## K2PaNpO6 (space group Fm-3m)
DFT (r2SCAN) results
electron density of states mass: 8.6 m_e
effective density of conduction states at 300 K: 6.3e+20 per cm³
distance to the next conduction band of its spin: 0.00 eV
distance to the conduction bottom of the other spin: 0.48 eV
hole mass: 3.0 m_e
hole density of states mass: 1.7 m_e

## C12H7BrCl2O3S (space group P-1, triclinic)
r²SCAN+rVV10 results
electron density of states mass: 6.7 m_e
effective density of conduction states at 300 K: 4.3e+20 per cm³
distance to the next conduction band: 0.03 eV
hole mass: 4.9 m_e
hole density of states mass: 7.3 m_e
effective density of valence states at 300 K: 4.9e+20 per cm³

## CeGdCu2O2Te2 (space group P4mm)
DFT (r2SCAN) results
electron density of states mass: 2.6 m_e
effective density of conduction states at 300 K: 1e+20 per cm³
distance to the next conduction band of its spin: 0.23 eV
hole density of states mass: 27 m_e
effective density of valence states at 300 K: 3.5e+21 per cm³
distance to the next valence band of its spin: 0.44 eV

## TlLaSeS (space group R3m)
r²SCAN+rVV10 results
electron density of states mass: 5.4 m_e
effective density of conduction states at 300 K: 3.1e+20 per cm³
distance to the next conduction band: 0.20 eV
hole mass: 0.41 m_e
hole density of states mass: 0.42 m_e
effective density of valence states at 300 K: 6.8e+18 per cm³

## BaAgRhF6 (space group P312, trigonal)
DFT (r2SCAN) results
electron density of states mass: 8.3 m_e
effective density of conduction states at 300 K: 6e+20 per cm³
distance to the next conduction band: 0.08 eV
hole mass: 37 m_e
hole density of states mass: 34 m_e
effective density of valence states at 300 K: 5e+21 per cm³

## Cs3SnPS7 (space group P-1, triclinic)
r²SCAN+rVV10 results
electron density of states mass: 1.9 m_e
effective density of conduction states at 300 K: 6.3e+19 per cm³
distance to the next conduction band: 0.26 eV
hole mass: 8.6 m_e
hole density of states mass: 6.5 m_e
effective density of valence states at 300 K: 4.1e+20 per cm³

## MnFe3Sn2(PO4)6 (space group R3, rhombohedral)
r²SCAN+U results
electron density of states mass: 18 m_e
effective density of conduction states at 300 K: 1.9e+21 per cm³
distance to the next conduction band of its spin: 0.07 eV
distance to the conduction bottom of the other spin: 0.06 eV
hole density of states mass: 17 m_e
effective density of valence states at 300 K: 1.7e+21 per cm³

## BaLaAgS3 (space group Cmcm, orthorhombic)
r²SCAN+rVV10 results
electron density of states mass: 0.85 m_e
effective density of conduction states at 300 K: 2e+19 per cm³
distance to the next conduction band: 0.35 eV
hole mass: 1.2 m_e
hole density of states mass: 1.3 m_e
effective density of valence states at 300 K: 3.9e+19 per cm³

## Ba2SiSe4 (space group P21/c)
r²SCAN+rVV10 results
electron density of states mass: 0.88 m_e
effective density of conduction states at 300 K: 2.1e+19 per cm³
distance to the next conduction band: 0.00 eV
hole mass: 1.3 m_e
hole density of states mass: 3.1 m_e
effective density of valence states at 300 K: 1.3e+20 per cm³

## WSb2O6 (space group Aea2, orthorhombic)
DFT (r2SCAN) results
electron density of states mass: 3.7 m_e
effective density of conduction states at 300 K: 1.8e+20 per cm³
distance to the next conduction band: 0.54 eV
hole mass: 1.9 m_e
hole density of states mass: 2.1 m_e
effective density of valence states at 300 K: 7.4e+19 per cm³

## Y10Ta4O25 (space group Pm, monoclinic)
DFT (r2SCAN) results
electron density of states mass: 1.1 m_e
effective density of conduction states at 300 K: 2.8e+19 per cm³
distance to the next conduction band: 0.05 eV
hole mass: 6.4 m_e
hole density of states mass: 3.3 m_e
effective density of valence states at 300 K: 1.5e+20 per cm³

## Na4AgPd3O8 (space group C2/m, monoclinic)
DFT (r2SCAN) results
electron density of states mass: 11 m_e
effective density of conduction states at 300 K: 9.7e+20 per cm³
distance to the next conduction band of its spin: 0.24 eV
hole mass: 2.8 m_e
hole density of states mass: 4.8 m_e
effective density of valence states at 300 K: 2.6e+20 per cm³